HfTi3C2N2 in P4mm by SevenNet-l3i5 (machine-learned potential) -> unit cell volume (8 atoms) 84.78 Å³
RhIrTiMg in F$\bar{4}$3m, no. 216 by DFT-PBEsol -> unit-cell volume 229.5 Å³, number of atoms in the cell 16
Na6HgO3 in R-3m by DFT-r2SCAN -> volume of the unit cell (hexagonal axes) 490.2 Å³, number of atoms in the cell 30, volume per atom 16.34 Å³
Sn$_{4}$OSe$_{3}$ in Pmn2$_{1}$, no. 31 by r2SCAN+rVV10 -> volume of the unit cell 435.8 Å³, number of formula units Z 2
pyrite-type PtP2 in Pa-3 by PET-OMAD-S (machine-learned potential) -> conventional cell volume (Z = 4) 184.7 Å³
wurtzite HgS in P63mc by DFT-PBE (remark: doubtful) -> cell volume 108.4 Å³, number of formula units Z 2
Be$_{2}$LiNaAs$_{2}$ in P$\bar{3}$m1, no. 164 by DFT-PBEsol -> volume of the conventional unit cell 100.8 Å³, number of formula units Z 1
Pu$_{2}$CeLiS$_{4}$ in P2/m, no. 10 by DFT-r2SCAN -> volume of the conventional unit cell (Z = 1) 181.6 Å³
Ga$_{5}$Mg$_{3}$Sr$_{4}$ in P6$_{3}$/mmc, no. 194 by r2SCAN+rVV10 -> conventional cell volume 603.6 Å³, number of formula units Z 2
Sn$_{2}$KBr$_{5}$ in I4/mcm, no. 140 by DFT-r2SCAN -> cell volume V (Z = 4) 1038 Å³
NiNb2O6 in Pbcn by DFT-r2SCAN -> unit cell volume (36 atoms) 400.7 Å³, volume per atom 11.13 Å³
WRu2Ni3Al4 in P4mm by PET-OMat-S (machine-learned potential) -> cell volume (10 atoms) 129.7 Å³, volume per atom 12.97 Å³
InCu$_{2}$Te$_{3}$ in Cc, no. 9 by r2SCAN+rVV10 -> cell volume V (Z = 4) 668.2 Å³
geikielite (magnesium titanate) by r2SCAN+rVV10 -> unit cell volume (hexagonal axes, 30 atoms) 304.8 Å³, volume per atom 10.16 Å³
Pt$_{2}$Ti$_{4}$Si$_{3}$Ge in Amm2, no. 38 by DFT-PBEsol -> unit cell volume 294.5 Å³, number of atoms in the cell 20, volume per atom 14.72 Å³
silver iodide in P$\bar{3}$m1, no. 164 by PBEsol+D3(BJ) -> volume of the unit cell (Z = 2) 116.0 Å³